Computed values

pyrite-type CdS2 (Pa-3), As on S's site, in the growth that favours it most
functional: r2SCAN with HSE06 band edges
remark: further charges may be stable
formation energy at the VBM for charge state -1: 2.20 eV

beta-InSe (P6_3/mmc, #194), substitutional Br impurity at the Se site (Br_Se), defect formation energy minimized over growth conditions
functional: r2SCAN+rVV10 with HSE06 band edges
formation energy at the VBM for charge state +1: -0.01 eV
formation energy at the VBM for charge state 0: 1.17 eV
formation energy at the VBM for charge state -1: 2.47 eV

ScVO4 (Cmcm), F on O's site, site 8f at 0 0.24 0.04, in the growth that favours it most
functional: r2SCAN with HSE06 band edges
remark: further charges may be stable
formation energy at the VBM for charge state +1: -2.29 eV
formation energy at the VBM for charge state 0: 1.06 eV

O'-form P2O5, O-site vacancy (V_O), Wyckoff position 8d at (0.13, 0.0, 0.29), chemical potential limit that minimizes the defect formation energy
functional: r2SCAN+rVV10 with HSE06 band edges
formation energy at the VBM for charge state +2: -3.87 eV
formation energy at the VBM for charge state 0: 1.67 eV
formation energy at the VBM for charge state -1: 6.78 eV
formation energy at the VBM for charge state -2: 11.92 eV

Sr2ZnP2 (Ibam), P vacancy, in the growth that favours it most
functional: r2SCAN+rVV10 with HSE06 band edges
remark: further charges may be stable
formation energy at the VBM for charge state +3: 0.07 eV
formation energy at the VBM for charge state +2: 0.01 eV
formation energy at the VBM for charge state +1: 0.27 eV

Li2In2SiSe6 (Cc), interstitial H, in the growth that favours it most
functional: r2SCAN+rVV10 with HSE06 band edges
formation energy at the VBM for charge state +1: 0.07 eV
formation energy at the VBM for charge state 0: 2.16 eV
formation energy at the VBM for charge state -1: 3.99 eV

cubic InN, N-site vacancy (V_N), chemical potentials set by the host's decomposition products
functional: r2SCAN with HSE06 band edges
formation energy at the VBM for charge state +1: -0.07 eV
formation energy at the VBM for charge state 0: 0.39 eV

Hg2CdTe3 (Cc, #9), Te-site vacancy (V_Te), Wyckoff position 4a at (0.37, 0.42, 0.12), chemical potentials most favourable to the defect
functional: r2SCAN+rVV10 with HSE06 band edges
remark: further charges may be stable
formation energy at the VBM for charge state +2: 0.70 eV
formation energy at the VBM for charge state 0: 1.28 eV

BeO (P42/mnm), Mg on Be's site, in the growth that favours it most
functional: r2SCAN with HSE06 band edges
formation energy at the VBM for charge state 0: 1.38 eV
formation energy at the VBM for charge state -1: 10.31 eV
formation energy at the VBM for charge state -2: 18.80 eV

ZrS2 (P6_3mc, #186), S self-interstitial (S_i), defect formation energy minimized over growth conditions
functional: r2SCAN+rVV10 with HSE06 band edges
formation energy at the VBM for charge state +2: 0.09 eV
formation energy at the VBM for charge state +1: 1.15 eV
formation energy at the VBM for charge state 0: 1.34 eV
formation energy at the VBM for charge state -1: 3.52 eV
formation energy at the VBM for charge state -2: 4.72 eV

Zn2OS (I-42d, #122), O self-interstitial (O_i), defect formation energy minimized over growth conditions
functional: r2SCAN with HSE06 band edges
formation energy at the VBM for charge state +2: 1.76 eV
formation energy at the VBM for charge state +1: 1.28 eV
formation energy at the VBM for charge state 0: 1.93 eV
formation energy at the VBM for charge state -1: 5.04 eV
formation energy at the VBM for charge state -2: 7.16 eV

AgSnO(AsO4) (C2/c, #15), Sn-on-Ag antisite defect (Sn_Ag), chemical potentials set by the host's decomposition products
functional: r2SCAN with HSE06 band edges
remark: further charges may be stable
formation energy at the VBM for charge state +1: 0.74 eV
formation energy at the VBM for charge state 0: 2.99 eV

Ba3In2O6 (I4/mmm), O vacancy, site 8g at 0 0.5 0.08, in the growth that favours it most
functional: r2SCAN with HSE06 band edges
formation energy at the VBM for charge state +2: -3.08 eV

Zn2TeSe (P-4m2, #115), Se-on-Zn antisite defect (Se_Zn), defect formation energy minimized over growth conditions
functional: r2SCAN+rVV10 with HSE06 band edges
remark: further charges may be stable
formation energy at the VBM for charge state +2: 2.04 eV
formation energy at the VBM for charge state +1: 1.98 eV
formation energy at the VBM for charge state 0: 2.18 eV
formation energy at the VBM for charge state -1: 3.63 eV
formation energy at the VBM for charge state -2: 4.93 eV

BiRuSe (P2_1/c, #14), substitutional Sb impurity at the Se site (Sb_Se), defect formation energy minimized over growth conditions
functional: r2SCAN with HSE06 band edges
formation energy at the VBM for charge state 0: 0.98 eV
formation energy at the VBM for charge state -1: 0.99 eV

ferroelectric LiTaO3, Ta-site vacancy (V_Ta), defect formation energy minimized over growth conditions
functional: r2SCAN with HSE06 band edges
formation energy at the VBM for charge state +3: 3.35 eV
formation energy at the VBM for charge state +2: 4.22 eV
formation energy at the VBM for charge state 0: 7.01 eV
formation energy at the VBM for charge state -5: 18.17 eV

AgMgAsO4 (I-4, #82), O-site vacancy (V_O), chemical potentials set by the host's decomposition products
functional: r2SCAN with HSE06 band edges
remark: further charges may be stable
formation energy at the VBM for charge state +1: 1.09 eV
formation energy at the VBM for charge state 0: 2.07 eV

Aurivillius-phase Bi2W2O9 (Pbcn, #60), substitutional Pb impurity at the Bi site (Pb_Bi), defect formation energy minimized over growth conditions
functional: r2SCAN with HSE06 band edges
formation energy at the VBM for charge state 0: 1.62 eV
formation energy at the VBM for charge state -1: 2.62 eV

perovskite CaZrS3 (Pnma), Al on Zr's site, in the growth that favours it most
functional: r2SCAN with HSE06 band edges
formation energy at the VBM for charge state +3: -0.45 eV
formation energy at the VBM for charge state +2: 0.70 eV
formation energy at the VBM for charge state +1: 1.21 eV
formation energy at the VBM for charge state -1: 1.98 eV

Au2O3 (Fdd2), Cl on O's site, site 8a at 0 0 0.06, in equilibrium with the phases into which the crystal would decompose
functional: r2SCAN with HSE06 band edges
formation energy at the VBM for charge state +1: 0.47 eV
formation energy at the VBM for charge state 0: 2.14 eV
formation energy at the VBM for charge state -1: 4.66 eV

MgMo3S4 (P-1, #2), Mg-site vacancy (V_Mg), defect formation energy minimized over growth conditions
functional: r2SCAN with HSE06 band edges
remark: further charges may be stable
formation energy at the VBM for charge state -2: 1.23 eV

CaMg2N2 (P-3m1), O on N's site, in the growth that favours it most
functional: r2SCAN with HSE06 band edges
formation energy at the VBM for charge state 0: 2.03 eV
formation energy at the VBM for charge state -1: 5.84 eV

brannerite-type ZnV2O6 (C2/m, #12), vanadium self-interstitial, defect formation energy minimized over growth conditions
functional: r2SCAN with HSE06 band edges
remark: further charges may be stable
formation energy at the VBM for charge state +4: -6.77 eV
formation energy at the VBM for charge state +3: -4.83 eV
formation energy at the VBM for charge state +2: -2.80 eV

ZnO (P6_3mc, #186), O self-interstitial (O_i), defect formation energy minimized over growth conditions
functional: r2SCAN with HSE06 band edges
formation energy at the VBM for charge state +1: 2.27 eV
formation energy at the VBM for charge state 0: 3.14 eV
formation energy at the VBM for charge state -1: 5.80 eV
formation energy at the VBM for charge state -2: 8.32 eV

SrLaGaO4 (I4mm, #107), Sr-site vacancy (V_Sr), defect formation energy minimized over growth conditions
functional: r2SCAN with HSE06 band edges
remark: further charges may be stable
formation energy at the VBM for charge state +2: 3.57 eV
formation energy at the VBM for charge state +1: 2.66 eV
formation energy at the VBM for charge state 0: 3.78 eV
formation energy at the VBM for charge state -1: 4.80 eV
formation energy at the VBM for charge state -2: 6.20 eV

stannite-type Cu2CdSnSe4, substitutional In impurity at the Cd site (In_Cd), defect formation energy minimized over growth conditions
functional: r2SCAN with HSE06 band edges
remark: further charges may be stable
formation energy at the VBM for charge state +1: -0.27 eV
formation energy at the VBM for charge state 0: 0.33 eV

GaAlTe3 (Cc, #9), substitutional Fe impurity at the Ga site (Fe_Ga), defect formation energy minimized over growth conditions
functional: r2SCAN+rVV10 with HSE06 band edges
formation energy at the VBM for charge state 0: 0.52 eV
formation energy at the VBM for charge state -1: 1.09 eV
formation energy at the VBM for charge state -2: 2.80 eV

NdCuS2 (P2_1/c, #14), substitutional Mg impurity at the Nd site (Mg_Nd), defect formation energy minimized over growth conditions
functional: r2SCAN with HSE06 band edges
formation energy at the VBM for charge state +1: 1.49 eV
formation energy at the VBM for charge state -1: 1.83 eV

beta-NaBH4 (P4_2/nmc, #137), interstitial Cu atom (Cu_i), defect formation energy minimized over growth conditions
functional: r2SCAN with HSE06 band edges
remark: further charges may be stable
formation energy at the VBM for charge state +3: -3.78 eV
formation energy at the VBM for charge state +2: -3.04 eV
formation energy at the VBM for charge state +1: -2.10 eV
formation energy at the VBM for charge state 0: 4.09 eV

wolframite-type MgWO4 (P2/c), Fe on Mg's site, in the growth that favours it most
functional: r2SCAN with HSE06 band edges
remark: further charges may be stable
formation energy at the VBM for charge state +3: -4.52 eV
formation energy at the VBM for charge state +2: -3.79 eV
formation energy at the VBM for charge state +1: -3.04 eV

Sr4SeS3 (C2/m, #12), substitutional N impurity at the Se site (N_Se), defect formation energy minimized over growth conditions
functional: r2SCAN+rVV10 with HSE06 band edges
formation energy at the VBM for charge state +1: 0.89 eV
formation energy at the VBM for charge state 0: 1.49 eV
formation energy at the VBM for charge state -1: 3.09 eV

Sr2YAg5S6 (C2/m, #12), Y-on-Sr antisite defect (Y_Sr), defect formation energy minimized over growth conditions
functional: r2SCAN with HSE06 band edges
remark: further charges may be stable
formation energy at the VBM for charge state +1: -0.14 eV
formation energy at the VBM for charge state 0: 2.12 eV